At the r2SCAN+rVV10 with HSE06 band edges level, Nb3B4(001) [Immm] on a MgF2(110) [P4_2/mnm] substrate (remark: this method failed a lab check: a barrier's change between two metals on one substrate) shows an n-type barrier height of 2.62 eV and a p-type barrier height of 7.01 eV.
According to r2SCAN, C54-TiSi2(010) contact on Si(001) with Y_Ti at the interface (1.35×10¹⁴ cm⁻²) (remark: an idealized interface; this method failed its lab check) has an electron Schottky barrier height of 0.23 eV and a ΦBp of 0.55 eV.